Calculated properties

Compound & Symmetry & Theory & Remark & Highest zone-center phonon frequency [cm-1] \\
\hline
AlTaO4 & P21/c & r2SCAN meta-GGA & without LO-TO splitting & 894 \\